Simulation summary

[r2SCAN+U] V3Si2O8 (space group Pc): root-mean-square displacement of vanadium atoms along a at 298 K = 0.064 Å, rms displacement of V along the b axis at 298 K = 0.058 Å, u_rms,∥c(V, 298 K) = 0.060 Å, root-mean-square displacement of silicon atoms along a at 298 K = 0.056 Å, rms displacement of Si along the b axis at 298 K = 0.055 Å, u_rms,∥c(Si, 298 K) = 0.059 Å
[DFT (r2SCAN)] IrPTe (space group P2_1/c): root-mean-square displacement of tellurium atoms along a at 298 K = 0.058 Å, rms displacement of Te along the b axis at 298 K = 0.055 Å, u_rms,∥c(Te, 298 K) = 0.057 Å
[DFT (r2SCAN)] ScCoSi (space group Pnma): root-mean-square displacement of scandium atoms along a at 298 K = 0.070 Å, rms displacement of Sc along the b axis at 298 K = 0.069 Å, u_rms,∥c(Sc, 298 K) = 0.072 Å, root-mean-square displacement of cobalt atoms along a at 298 K = 0.066 Å, rms displacement of Co along the b axis at 298 K = 0.062 Å, u_rms,∥c(Co, 298 K) = 0.066 Å
[DFT (r2SCAN)] Cd4OF6 (space group P4_2/nmc): u_rms,∥c(Cd, 298 K) = 0.087 Å, 298 K rms displacement ⟨u_⊥c²⟩^(1/2) of cadmium atoms = 0.089 Å, u_rms,∥c(O, 298 K) = 0.095 Å, 298 K rms displacement ⟨u_⊥c²⟩^(1/2) of oxygen atoms = 0.085 Å, u_rms,∥c(F, 298 K) = 0.103 Å, 298 K rms displacement ⟨u_⊥c²⟩^(1/2) of fluorine atoms = 0.108 Å
[DFT (r2SCAN)] NiTi2S4 (space group C2/m): root-mean-square displacement of sulfur atoms along a at 298 K = 0.075 Å, rms displacement of S along the b axis at 298 K = 0.074 Å, u_rms,∥c(S, 298 K) = 0.073 Å
[DFT (r2SCAN)] AgSc(CO3)2 (space group C2/c): root-mean-square displacement of silver atoms along a at 298 K = 0.139 Å, rms displacement of Ag along the b axis at 298 K = 0.151 Å, u_rms,∥c(Ag, 298 K) = 0.156 Å, root-mean-square displacement of scandium atoms along a at 298 K = 0.079 Å, rms displacement of Sc along the b axis at 298 K = 0.088 Å, u_rms,∥c(Sc, 298 K) = 0.077 Å
[DFT (r2SCAN)] Sc6WO12 (space group R-3): u_rms,∥c(Sc, 298 K) = 0.067 Å, 298 K rms displacement ⟨u_⊥c²⟩^(1/2) of scandium atoms = 0.071 Å, u_rms,∥c(W, 298 K) = 0.054 Å, 298 K rms displacement ⟨u_⊥c²⟩^(1/2) of tungsten atoms = 0.054 Å, u_rms,∥c(O, 298 K) = 0.074 Å, 298 K rms displacement ⟨u_⊥c²⟩^(1/2) of oxygen atoms = 0.080 Å
[r2SCAN+rVV10] BaAsSe3 (space group P2_1/c): root-mean-square displacement of barium atoms along a at 298 K = 0.152 Å, rms displacement of Ba along the b axis at 298 K = 0.136 Å, u_rms,∥c(Ba, 298 K) = 0.132 Å, root-mean-square displacement of arsenic atoms along a at 298 K = 0.123 Å, rms displacement of As along the b axis at 298 K = 0.121 Å, u_rms,∥c(As, 298 K) = 0.117 Å
[DFT (r2SCAN)] BiZrTaO6 (space group P-31c): u_rms,∥c(O, 298 K) = 0.093 Å, 298 K rms displacement ⟨u_⊥c²⟩^(1/2) of oxygen atoms = 0.089 Å
[DFT (r2SCAN)] 3R-CuInO2: u_rms,∥c(Cu, 298 K) = 0.070 Å, 298 K rms displacement ⟨u_⊥c²⟩^(1/2) of copper atoms = 0.129 Å, u_rms,∥c(In, 298 K) = 0.090 Å, 298 K rms displacement ⟨u_⊥c²⟩^(1/2) of indium atoms = 0.067 Å, u_rms,∥c(O, 298 K) = 0.074 Å, 298 K rms displacement ⟨u_⊥c²⟩^(1/2) of oxygen atoms = 0.085 Å
[DFT (r2SCAN)] SrLaMgRuO6 (space group Pc): root-mean-square displacement of strontium atoms along a at 298 K = 0.079 Å, rms displacement of Sr along the b axis at 298 K = 0.082 Å, u_rms,∥c(Sr, 298 K) = 0.080 Å, root-mean-square displacement of lanthanum atoms along a at 298 K = 0.076 Å, rms displacement of La along the b axis at 298 K = 0.080 Å, u_rms,∥c(La, 298 K) = 0.076 Å
[DFT (r2SCAN)] Sn4P3 (space group R-3m): u_rms,∥c(Sn, 298 K) = 0.097 Å, 298 K rms displacement ⟨u_⊥c²⟩^(1/2) of tin atoms = 0.099 Å, u_rms,∥c(P, 298 K) = 0.097 Å, 298 K rms displacement ⟨u_⊥c²⟩^(1/2) of phosphorus atoms = 0.090 Å